Computed values

Crystal; Symmetry; Case; Method; Formation enthalpy [eV per atom]
Cd0.875Zn0.125GeP2; I-42d; random alloy; DFT-r2SCAN; -0.18
monoclinic AuSnF; C2, monoclinic; -; DFT-r2SCAN; -1.18
monoclinic V2WS6; C2/m, monoclinic; -; r2SCAN+rVV10; -0.90
LiScO2; Pnma; -; r2SCAN+rVV10; -3.26
trigonal CaMg2Bi2; P-3m1, trigonal; -; r2SCAN0; -0.80
triclinic TlSrPb2SnV3O12; P-1, triclinic; -; DFT-r2SCAN; -2.25
orthorhombic Sc2IrAgGa4; Amm2, orthorhombic; -; DFT-r2SCAN; -0.61
monoclinic ZrTi2NiPd3As4; Pm, monoclinic; -; DFT-r2SCAN; -0.78